DFT results

Q: What does hybrid DFT (HSE06) give for Ba4 O12 Ti3 Zr1 [No. 107]?
A: The unit cell volume is 530.0 Å³, the number of atoms in the cell is 40 and the volume per atom is 13.25 Å³.

Q: What does r2SCAN0 give for D024 HfPd3?
A: The volume of the conventional unit cell is 249.1 Å³ and the number of atoms in the cell is 16.

Task: estimate the DFT (PBEsol) result for Ti8CN3 [P2/m].
Answer: unit-cell volume 146.8 Å³ and number of atoms in the cell 12

Q: What does rev-vdW-DF2 give for S5 Se2 Sn3 Ta1 Te1 [No. 6]?
A: The volume of the unit cell is 298.5 Å³ and the number of atoms in the cell is 12.

Q: What does DFT (PBEsol) give for Al1 Ga1 O3 [No. 148]?
A: The unit cell volume (hexagonal axes, 30 atoms) is 274.2 Å³.

Q: What does DFT (r2SCAN) give for Cr1 Hf2 N4 Nb1 [No. 119]?
A: The unit-cell volume (Z = 2) is 174.0 Å³ and the volume per atom is 10.87 Å³.

Q: What does r2SCAN+D4 give for As1 Ir1 Te1 [No. 198]?
A: The unit cell volume (12 atoms) is 236.3 Å³.

Task: estimate the r2SCAN+rVV10 result for Al2 Cu2 Ir1 Ru1 [No. 42].
Answer: cell volume 320.8 Å³, number of atoms in the cell 24 and volume per atom 13.36 Å³

Q: What does MS-B86bl give for HfZr2Au [P4/mmm]?
A: The conventional cell volume is 84.22 Å³ and the number of atoms in the cell is 4.

Q: What does r2SCAN+rVV10 give for RbBaScH6 [P-6]?
A: The unit cell volume is 124.1 Å³ and the number of atoms in the cell is 9.

Q: What does MACE-MPA-0 (machine-learned potential) give for Ir1 Ti3 [No. 71]?
A: The unit cell volume (Z = 2) is 125.5 Å³.

Task: estimate the PET-OMat-S (machine-learned potential) result for Ca2 Co1 Mn1 O6 [No. 123].
Answer: volume of the conventional unit cell (Z = 1) 109.7 Å³ and volume per atom 10.97 Å³

Task: estimate the rSCAN result for cristobalite-type BPO4 [I-4].
Answer: unit cell volume (Z = 2) 125.6 Å³

Q: What does PET-OMat-S (machine-learned potential) give for Ge1 N1 Y3 [No. 221]?
A: The unit cell volume is 104.8 Å³, the number of formula units Z is 1 and the volume per atom is 20.97 Å³.

Q: What does PET-OMat-S (machine-learned potential) give for Mo4 Sn1 V1 [No. 65]?
A: The volume of the conventional unit cell (12 atoms) is 193.6 Å³ and the volume per atom is 16.14 Å³.

Q: What does SevenNet-0 (machine-learned potential) give for Mo5 Re2 W1 [No. 115]?
A: The unit cell volume is 126.9 Å³ and the number of formula units Z is 1.

Q: What does BEEF-vdW give for TiNi2Al9 [P-1]?
A: The volume of the conventional unit cell (Z = 1) is 178.6 Å³.

Q: What does DFT (r2SCAN) give for Cu2 Ge1 S1 Te2 [No. 44]?
A: The cell volume V is 285.1 Å³ and the number of formula units Z is 2.

Q: What does DFT (r2SCAN) give for Al1 Cu2 Ga1 Se4 [No. 82]?
A: The unit cell volume (16 atoms) is 347.4 Å³.

Task: estimate the DFT (PBEsol) result for Ir1 Mn1 Ni1 Ti1 [No. 47] (remark: not the ground state; doubtful: it relaxed to a cell whose proportions differ from the given one's by over 8%).
Answer: volume of the conventional unit cell 50.98 Å³ and number of atoms in the cell 4

Q: What does DFT (r2SCAN) give for MgSnSb2 [I-42d]?
A: The volume of the unit cell (Z = 4) is 556.2 Å³.

Task: estimate the DFT (r2SCAN) result for Cu6NbO8 [I422].
Answer: unit-cell volume 380.7 Å³ and number of atoms in the cell 30

Task: estimate the PET-OMat-S (machine-learned potential) result for Ca2Ag3Au [R-3m].
Answer: unit cell volume (hexagonal axes, Z = 3) 404.2 Å³ and volume per atom 22.46 Å³

Task: estimate the DFT (r2SCAN) result for Al4 Ga1 W1 [No. 182].
Answer: cell volume V 181.3 Å³ and number of formula units Z 2

Task: estimate the r2SCAN+U+rVV10 result for Br4 Co1 Mn1 [No. 12].
Answer: cell volume 310.1 Å³ and number of atoms in the cell 12

Task: estimate the r2SCAN+rVV10 result for Bi3 Sb1 Se3 Te3 [No. 160].
Answer: volume of the conventional unit cell (hexagonal axes) 938.9 Å³ and number of atoms in the cell 30

Q: What does DFT (r2SCAN) give for GaO [Pnnm]?
A: The conventional cell volume (Z = 4) is 118.3 Å³.

Q: What does PET-OMat-S (machine-learned potential) give for Co1 Nb1 [No. 10]?
A: The unit-cell volume is 85.52 Å³ and the number of formula units Z is 3.

Task: estimate the PET-OMat-S (machine-learned potential) result for Ca1 Y1 Zn4 [No. 71].
Answer: cell volume V 252.3 Å³ and number of atoms in the cell 12

Task: estimate the r2SCAN+rVV10 result for Cl1 I4 Na1 O4 W2 [No. 9].
Answer: conventional cell volume 1192 Å³ and number of atoms in the cell 48

Task: estimate the DFT (r2SCAN) result for Ga1 Mg4 Zn1 [No. 97].
Answer: unit cell volume 238.4 Å³ and number of atoms in the cell 12

Task: estimate the PET-OMat-S (machine-learned potential) result for Ge2Si3 [R3m].
Answer: unit cell volume (hexagonal axes) 649.2 Å³, number of formula units Z 6 and volume per atom 21.64 Å³